We ran PET-OMat-S (machine-learned potential) on CrPt₃Si₄ in R3, rhombohedral and found that its cell volume (hexagonal axes) is 332.4 Å³ and its number of formula units Z is 3.

When Ba₃ZnO₄ in Amm2, orthorhombic is calculated with r²SCAN, the cell volume (Z = 2) is 349.8 Å³.

We ran r²SCAN on Cs₂RbCa₂Mo₂O₈(AsO₄) in C2/c, monoclinic and found that its cell volume is 1458 Å³ and its number of formula units Z is 4.

When MgMn₅Te₈ in P3̄m1, trigonal is calculated with r²SCAN+rVV10, the cell volume is 376.0 Å³ and the number of formula units Z is 1.